First-principles data

According to DFT (r2SCAN), La3Pd2Pt2Ge4 (lanthanum palladium platinum germanide) (Immm) has a principal EFG component V_zz at the Pd site of 2.50 ×10²¹ V/m², a Pd quadrupolar coupling magnitude of 39.9 MHz and a highest Pd NQR frequency of 11.9 MHz.

According to DFT (r2SCAN), Dy9Y6H4O15F11 (Cm) has a shear modulus of 72 GPa and a tensile modulus of 186 GPa.

According to r²SCAN+rVV10, a pyrite-type PdAs2(100)/orthorhombic BaZnOS(010) stack (remark: this method failed a lab check: work of separation) has a work of separation W_sep of 0.65 J/m².

At the r²SCAN+rVV10 level, Cu2SnI4 (copper tin iodide) (C2/m) shows a CB effective mass m_n* within the layers of 0.39 m_e, an n-type DOS effective mass of 0.92 m_e, a N_c at 300 K of 2.2e+19 cm^-3, a spacing of the two lowest CBs of 0.24 eV, a hole effective mass of 1.1 m_e and a hole effective mass parallel to the layers of 1.2 m_e.